Calculated properties

## tetragonal CoRh6Ir (P4/mmm)
r²SCAN+SOC results
orbital moments (spins along c, Co): 0.055 μB